DFT results

Compound	Space group	Theory	Result
tetragonal Zr3Cu4Ge6	I4/mmm, No. 139	r²SCAN	nearest-neighbour Cu–Ge distance 2.38 Å; nearest-neighbour Ge–Ge distance 2.41 Å; nearest-neighbour Zr–Ge distance 2.81 Å
Ca3Cu3Zn	C2/m	r²SCAN	nearest-neighbour Cu–Cu distance 2.43 Å; nearest-neighbour Cu–Zn distance 2.50 Å; nearest-neighbour Ca–Cu distance 2.98 Å
tetragonal MgTiIn2	P4/mmm, No. 123	r²SCAN	nearest-neighbour Mg–In distance 3.04 Å; nearest-neighbour Ti–In distance 3.04 Å
orthorhombic PdIn2	Fddd, No. 70	r²SCAN	nearest-neighbour Pd–In distance 2.74 Å